{"compound": "N₂SiZn", "space_group": "R3m", "method": "PET-MAD-S 1.6 (machine-learned potential)", "unit-cell volume (hexagonal axes, Z = 3) [Å³]": 125.3}
{"compound": "Sn2ZrTiO6", "space_group": "Fm-3m", "method": "MACE-MPA-0 (machine-learned potential)", "cell volume V [Å³]": 536.2, "number of formula units Z": 4}
{"compound": "Al₄Cu₃", "space_group": "C2/m", "method": "EAM (force field)", "remark": "doubtful: it relaxed to a cell whose proportions differ from the given one's by over 8%", "unit cell volume [Å³]": 186.6, "number of formula units Z": 2}
{"compound": "La4Rh7Ga6", "space_group": "Im-3m", "method": "r²SCAN", "volume of the unit cell [Å³]": 644.3, "number of formula units Z": 2}